Q: What does PBEsol give for orthorhombic indium tantalate (InTaO4) (Cmmm)?
A: The isotropically averaged linear thermal expansion coefficient (TEC) at 300 K is 5.460 10⁻⁶/K, the Grüneisen coefficient at a temperature of 300 K is 1.133, the isobaric heat capacity at 300 K is 115.92 J/(mol K) and the entropy at 298.15 K is 125.82 J/(mol K).

Task: estimate the PBEsol result for tetragonal palladium oxide (PdO).
Answer: isotropically averaged linear thermal expansion coefficient (TEC) at 300 K 5.219 10⁻⁶/K, Grüneisen coefficient at a temperature of 300 K 1.058, isobaric heat capacity at 300 K 38.44 J/(mol K) and entropy at 298.15 K 40.70 J/(mol K)
When PdO (P42/mmc) is measured, the linear thermal expansion coefficient is 7.7 10⁻⁶/K (tetragonal, along c, 293 to 1023 K), the heat capacity is 31 J/(mol K) (298 K) and the standard entropy is 39.3 J/(mol K) (298 K).